Computed values

## ε-Ni$_3$N
r²SCAN+rVV10 results
volume: 9.5 Å³/atom

## ZrAuSn$_2$ (space group No. 129)
r²SCAN results
volume: 21.5 Å³/atom

## HoNi5Ge3 (space group Pnma, no. 62)
r²SCAN results
volume: 13.6 Å³/atom

## Cd$_5$Se$_4$Te (space group No. 160)
r²SCAN results
volume: 30.1 Å³/atom